Computed values

| Crystal | Space group | Functional | Remark | ΔH_mix relative to Sc2Si2O7 (C2/m) and Sc2Ge2O7 (C2/m) [meV per atom] |
|---|---|---|---|---|
| GeO7Sc2Si | Cm | HSE06 | doubtful: it includes the strain energy of another functional's geometry | 4.721 |